Simulation summary

C incorporated into GaN was studied in VASP (PBE+U), where its defect level (VBM = 0) equals 0.8810 eV, its log10(cp) equals -6.81 cm³/s, its DLTS signal peak temperature Tp equals 402 K and its Cn,rad equals 0.485 10⁻¹³ cm³/s. strontium in Ga18In18N36 of thickness 4 nm was studied in VASP (PBE+U), where its defect level (VBM = 0) equals 0.7751 eV, its base-10 logarithm of the SRH lifetime τ_SRH equals -8.89 s and its internal QE at a drive current density of 1000 A/cm² equals 12.9 %.